1. BiNiTm (space group #216): r²SCAN largest longitudinal e 0.23 C/m², largest longitudinal d 2.3 pC/N, largest shear d 4.0 pC/N, size of hydrostatic d 0.0 pC/N, largest longitudinal g 11.2 mV m/N, largest thickness coupling k2 0.2 %
2. Ag2MgSnTe4 (space group I-42m): r2SCAN+rVV10 and r2SCAN largest longitudinal e 0.11 C/m², largest longitudinal d 3.2 pC/N, largest shear d 5.8 pC/N, size of hydrostatic d 0.0 pC/N, largest longitudinal g 31.5 mV m/N, largest thickness coupling k2 0.2 %